Calculated properties

r2SCAN + SOC gives conduction electrons in Na2HPO4 (P2_1/c) a Seebeck coefficient at 600 K (doping 1e+18 per cm³) of -496 μV/K, a Seebeck coefficient at 600 K (doping 1e+19 per cm³) of -300 μV/K and a Seebeck coefficient at 600 K (doping 1e+20 per cm³) of -126 μV/K.

r2SCAN + SOC predicts that holes in Sr2CaSe3 (P-3m1) has a Seebeck coefficient at 600 K (doping 1e+18 per cm³) of 590 μV/K, a Seebeck coefficient at 600 K (doping 1e+19 per cm³) of 392 μV/K and a Seebeck coefficient at 600 K (doping 1e+20 per cm³) of 203 μV/K.

r2SCAN + SOC gives free holes in NH4AgMoS4 (I-4) (remark: The undoped crystal's own electrons and holes change the coefficient by 10 μV/K or more up to 10¹⁸ per cm³ at 900 K, and the second set's often at heavier doping and lower temperature too. Those values hang on the gap, and on giving electrons and holes the same relaxation time. r2SCAN usually makes a gap too narrow. HSE06 gives these bands a gap of 2.02 eV) a Seebeck coefficient at 600 K (doping 1e+18 per cm³) of 774 μV/K, a Seebeck coefficient at 600 K (doping 1e+19 per cm³) of 575 μV/K, a Seebeck coefficient at 600 K (doping 1e+20 per cm³) of 377 μV/K and a Seebeck coefficient at 600 K (doping 1e+21 per cm³) of 178 μV/K.

r2SCAN + SOC predicts that free holes in Tl3VSe4 (I-43m) has a Seebeck coefficient at 600 K (doping 1e+18 per cm³) of 780 μV/K, a Seebeck coefficient at 600 K (doping 1e+19 per cm³) of 581 μV/K, a Seebeck coefficient at 600 K (doping 1e+20 per cm³) of 383 μV/K and a Seebeck coefficient at 600 K (doping 1e+21 per cm³) of 186 μV/K.

r2SCAN + SOC predicts that conduction electrons in La2Te4O11 (C2/c) has a Seebeck coefficient at 600 K (doping 1e+18 per cm³) of -715 μV/K, a Seebeck coefficient at 600 K (doping 1e+19 per cm³) of -517 μV/K, a Seebeck coefficient at 600 K (doping 1e+20 per cm³) of -319 μV/K and a Seebeck coefficient at 600 K (doping 1e+21 per cm³) of -132 μV/K.

HSE06 + SOC gives conduction electrons in CaS3O10 (P2_1/c) a Seebeck coefficient at 600 K (doping 1e+18 per cm³) of -562 μV/K, a Seebeck coefficient at 600 K (doping 1e+19 per cm³) of -365 μV/K, a Seebeck coefficient at 600 K (doping 1e+20 per cm³) of -177 μV/K and a Seebeck coefficient at 600 K (doping 1e+21 per cm³) of -27 μV/K.

HSE06 + SOC gives electrons in CaGeO3 wollastonite (P-1) a Seebeck coefficient at 600 K (doping 1e+18 per cm³) of -482 μV/K, a Seebeck coefficient at 600 K (doping 1e+19 per cm³) of -287 μV/K and a Seebeck coefficient at 600 K (doping 1e+20 per cm³) of -116 μV/K.

HSE06 + SOC gives conduction electrons in MgTiN2 (Pnma) a Seebeck coefficient at 600 K (doping 1e+18 per cm³) of -588 μV/K, a Seebeck coefficient at 600 K (doping 1e+19 per cm³) of -390 μV/K, a Seebeck coefficient at 600 K (doping 1e+20 per cm³) of -199 μV/K and a Seebeck coefficient at 600 K (doping 1e+21 per cm³) of -61 μV/K.

r2SCAN + SOC gives free holes in BaSrTiSe4 (P2_1/m) a Seebeck coefficient at 600 K (doping 1e+18 per cm³) of 694 μV/K, a Seebeck coefficient at 600 K (doping 1e+19 per cm³) of 496 μV/K, a Seebeck coefficient at 600 K (doping 1e+20 per cm³) of 298 μV/K and a Seebeck coefficient at 600 K (doping 1e+21 per cm³) of 105 μV/K.

HSE06 + SOC predicts that free holes in CaCuScSe3 (P2_1/m) has a Seebeck coefficient at 600 K (doping 1e+18 per cm³) of 622 μV/K, a Seebeck coefficient at 600 K (doping 1e+19 per cm³) of 424 μV/K, a Seebeck coefficient at 600 K (doping 1e+20 per cm³) of 230 μV/K and a Seebeck coefficient at 600 K (doping 1e+21 per cm³) of 53 μV/K.

HSE06 + SOC predicts that electrons in α-BeCl2 (Ibam) has a Seebeck coefficient at 600 K (doping 1e+18 per cm³) of -542 μV/K, a Seebeck coefficient at 600 K (doping 1e+19 per cm³) of -347 μV/K, a Seebeck coefficient at 600 K (doping 1e+20 per cm³) of -177 μV/K and a Seebeck coefficient at 600 K (doping 1e+21 per cm³) of -72 μV/K.

r2SCAN + SOC predicts that electrons in LiNbO3-type ZnSnO3 (R3c) has a Seebeck coefficient at 600 K (doping 1e+18 per cm³) of -393 μV/K, a Seebeck coefficient at 600 K (doping 1e+19 per cm³) of -204 μV/K and a Seebeck coefficient at 600 K (doping 1e+20 per cm³) of -66 μV/K.

DFT-HSE06 predicts that conduction electrons in TlTbS2 (R-3m) has a Seebeck coefficient at 600 K (doping 1e+18 per cm³) of -697 μV/K, a Seebeck coefficient at 600 K (doping 1e+19 per cm³) of -499 μV/K, a Seebeck coefficient at 600 K (doping 1e+20 per cm³) of -304 μV/K and a Seebeck coefficient at 600 K (doping 1e+21 per cm³) of -141 μV/K.

r2SCAN + SOC gives free holes in ordered In0.5Al0.5Se (C2/c) (remark: The undoped crystal's own electrons and holes change the coefficient by 10 μV/K or more up to 10¹⁸ per cm³ at 600 K and up to 10¹⁹ at 900 K, and the second set's often at heavier doping and lower temperature too. Those values, of which some even have their sign reversed, hang on the gap, and on giving electrons and holes the same relaxation time. r2SCAN usually makes a gap too narrow. HSE06 gives these bands a gap of 0.56 eV) a Seebeck coefficient at 600 K (doping 1e+18 per cm³) of 187 μV/K, a Seebeck coefficient at 600 K (doping 1e+19 per cm³) of 343 μV/K, a Seebeck coefficient at 600 K (doping 1e+20 per cm³) of 171 μV/K and a Seebeck coefficient at 600 K (doping 1e+21 per cm³) of 61 μV/K.

HSE06 + SOC predicts that free holes in Ba2SrBi2 (Cmc2_1) has a Seebeck coefficient at 600 K (doping 1e+18 per cm³) of 546 μV/K, a Seebeck coefficient at 600 K (doping 1e+19 per cm³) of 350 μV/K, a Seebeck coefficient at 600 K (doping 1e+20 per cm³) of 168 μV/K and a Seebeck coefficient at 600 K (doping 1e+21 per cm³) of 57 μV/K.

HSE06 + SOC gives electrons in Ca2AuN (Cmcm) a Seebeck coefficient at 600 K (doping 1e+18 per cm³) of 22 μV/K, a Seebeck coefficient at 600 K (doping 1e+19 per cm³) of 19 μV/K and a Seebeck coefficient at 600 K (doping 1e+21 per cm³) of -44 μV/K.

r2SCAN + SOC gives electrons in CdInSbTe (R3m) (remark: The undoped crystal's own electrons and holes change the coefficient by 10 μV/K or more up to 10¹⁸ per cm³ at 900 K, and the second set's often at heavier doping and lower temperature too. Those values hang on the gap, and on giving electrons and holes the same relaxation time. r2SCAN usually makes a gap too narrow. HSE06 gives these bands a gap of 0.55 eV) a Seebeck coefficient at 600 K (doping 1e+18 per cm³) of -193 μV/K and a Seebeck coefficient at 600 K (doping 1e+19 per cm³) of -80 μV/K.

HSE06 + SOC gives holes in C14H8Li2O4 (P21/c) (remark: The holes are so heavy that they may hop rather than move in bands, which the calculation assumes) a Seebeck coefficient at 600 K (doping 1e+18 per cm³) of 748 μV/K, a Seebeck coefficient at 600 K (doping 1e+19 per cm³) of 550 μV/K, a Seebeck coefficient at 600 K (doping 1e+20 per cm³) of 351 μV/K and a Seebeck coefficient at 600 K (doping 1e+21 per cm³) of 148 μV/K.

HSE06 + SOC gives electrons in YScIn2O6 (R3) a Seebeck coefficient at 600 K (doping 1e+18 per cm³) of -462 μV/K, a Seebeck coefficient at 600 K (doping 1e+19 per cm³) of -267 μV/K and a Seebeck coefficient at 600 K (doping 1e+20 per cm³) of -102 μV/K.

r2SCAN + SOC predicts that conduction electrons in half-Heusler HoPdBi (remark: The undoped crystal's own electrons and holes change the coefficient by 10 μV/K or more up to 10¹⁹ per cm³ at 300 K, up to 10²⁰ at 600 K and up to 10²⁰ at 900 K, and the second set's often at heavier doping and lower temperature too. Those values hang on the gap, and on giving electrons and holes the same relaxation time. In the DFT code and without spin-orbit coupling, HSE06 gives these bands a gap of 0.15 eV) has a Seebeck coefficient at 600 K (doping 1e+18 per cm³) of -45 μV/K, a Seebeck coefficient at 600 K (doping 1e+19 per cm³) of -80 μV/K, a Seebeck coefficient at 600 K (doping 1e+20 per cm³) of -215 μV/K and a Seebeck coefficient at 600 K (doping 1e+21 per cm³) of -100 μV/K.

r2SCAN + SOC predicts that conduction electrons in Ag2MgTiSe4 (I-4) (remark: The undoped crystal's own electrons and holes change the coefficient by 10 μV/K or more up to 10¹⁸ per cm³ at 900 K, and the second set's often at heavier doping and lower temperature too. Those values hang on the gap, and on giving electrons and holes the same relaxation time. r2SCAN usually makes a gap too narrow. HSE06 gives these bands a gap of 2.02 eV) has a Seebeck coefficient at 600 K (doping 1e+18 per cm³) of -702 μV/K, a Seebeck coefficient at 600 K (doping 1e+19 per cm³) of -504 μV/K, a Seebeck coefficient at 600 K (doping 1e+20 per cm³) of -308 μV/K and a Seebeck coefficient at 600 K (doping 1e+21 per cm³) of -126 μV/K.

HSE06 + SOC gives conduction electrons in chalcopyrite ZnSnAs2 a Seebeck coefficient at 600 K (doping 1e+18 per cm³) of -216 μV/K and a Seebeck coefficient at 600 K (doping 1e+19 per cm³) of -86 μV/K.

r2SCAN + SOC gives free holes in CuInHfS4 (Imma) (remark: The undoped crystal's own electrons and holes change the coefficient by 10 μV/K or more up to 10¹⁸ per cm³ at 600 K and up to 10¹⁹ at 900 K, and the second set's often at heavier doping and lower temperature too. Those values, of which some even have their sign reversed, hang on the gap, and on giving electrons and holes the same relaxation time. r2SCAN usually makes a gap too narrow. HSE06 gives these bands a gap of 1.29 eV) a Seebeck coefficient at 600 K (doping 1e+18 per cm³) of 438 μV/K, a Seebeck coefficient at 600 K (doping 1e+19 per cm³) of 509 μV/K, a Seebeck coefficient at 600 K (doping 1e+20 per cm³) of 320 μV/K and a Seebeck coefficient at 600 K (doping 1e+21 per cm³) of 146 μV/K.

HSE06 + SOC predicts that free holes in anti-K2NiF4-type Ba4Bi2O has a Seebeck coefficient at 600 K (doping 1e+18 per cm³) of 426 μV/K, a Seebeck coefficient at 600 K (doping 1e+19 per cm³) of 251 μV/K and a Seebeck coefficient at 600 K (doping 1e+20 per cm³) of 91 μV/K.

HSE06 + SOC gives conduction electrons in CdSiN2 (I-42d) a Seebeck coefficient at 600 K (doping 1e+18 per cm³) of -443 μV/K, a Seebeck coefficient at 600 K (doping 1e+19 per cm³) of -250 μV/K and a Seebeck coefficient at 600 K (doping 1e+20 per cm³) of -92 μV/K.

HSE06 + SOC gives conduction electrons in BiSe2 (C2/m) a Seebeck coefficient at 600 K (doping 1e+18 per cm³) of -469 μV/K, a Seebeck coefficient at 600 K (doping 1e+19 per cm³) of -286 μV/K, a Seebeck coefficient at 600 K (doping 1e+20 per cm³) of -164 μV/K and a Seebeck coefficient at 600 K (doping 1e+21 per cm³) of -56 μV/K.

r2SCAN + SOC predicts that conduction electrons in BaAgRhF6 (P312) (remark: The electrons are so heavy that they may hop rather than move in bands, which the calculation assumes) has a Seebeck coefficient at 600 K (doping 1e+18 per cm³) of -814 μV/K, a Seebeck coefficient at 600 K (doping 1e+19 per cm³) of -615 μV/K, a Seebeck coefficient at 600 K (doping 1e+20 per cm³) of -417 μV/K and a Seebeck coefficient at 600 K (doping 1e+21 per cm³) of -218 μV/K.

r2SCAN + SOC predicts that conduction electrons in Sr2CaBi2 (P-3m1) (remark: The undoped crystal's own electrons and holes change the coefficient by 10 μV/K or more up to 10¹⁸ per cm³ at 600 K and up to 10¹⁹ at 900 K, and the second set's often at heavier doping and lower temperature too. Those values hang on the gap, and on giving electrons and holes the same relaxation time. r2SCAN usually makes a gap too narrow. HSE06 gives these bands a gap of 0.32 eV) has a Seebeck coefficient at 600 K (doping 1e+18 per cm³) of -373 μV/K, a Seebeck coefficient at 600 K (doping 1e+19 per cm³) of -249 μV/K, a Seebeck coefficient at 600 K (doping 1e+20 per cm³) of -139 μV/K and a Seebeck coefficient at 600 K (doping 1e+21 per cm³) of -54 μV/K.

HSE06 + SOC gives conduction electrons in beta-KSiH3 a Seebeck coefficient at 600 K (doping 1e+18 per cm³) of -633 μV/K, a Seebeck coefficient at 600 K (doping 1e+19 per cm³) of -438 μV/K, a Seebeck coefficient at 600 K (doping 1e+20 per cm³) of -262 μV/K and a Seebeck coefficient at 600 K (doping 1e+21 per cm³) of -135 μV/K.

HSE06 + SOC gives conduction electrons in TlBiS2 (R-3m) a Seebeck coefficient at 600 K (doping 1e+18 per cm³) of -290 μV/K, a Seebeck coefficient at 600 K (doping 1e+19 per cm³) of -199 μV/K and a Seebeck coefficient at 600 K (doping 1e+20 per cm³) of -116 μV/K.

r2SCAN + SOC gives holes in Li2SiO3 (Cmc21) a Seebeck coefficient at 600 K (doping 1e+18 per cm³) of 790 μV/K, a Seebeck coefficient at 600 K (doping 1e+19 per cm³) of 592 μV/K, a Seebeck coefficient at 600 K (doping 1e+20 per cm³) of 395 μV/K and a Seebeck coefficient at 600 K (doping 1e+21 per cm³) of 206 μV/K.

r2SCAN + SOC gives free holes in CuGeON (Pmc2_1) (remark: The undoped crystal's own electrons and holes change the coefficient by 10 μV/K or more up to 10¹⁸ per cm³ at 900 K, and the second set's often at heavier doping and lower temperature too. Those values hang on the gap, and on giving electrons and holes the same relaxation time. r2SCAN usually makes a gap too narrow. HSE06 gives these bands a gap of 2.30 eV) a Seebeck coefficient at 600 K (doping 1e+18 per cm³) of 654 μV/K, a Seebeck coefficient at 600 K (doping 1e+19 per cm³) of 456 μV/K, a Seebeck coefficient at 600 K (doping 1e+20 per cm³) of 259 μV/K and a Seebeck coefficient at 600 K (doping 1e+21 per cm³) of 85 μV/K.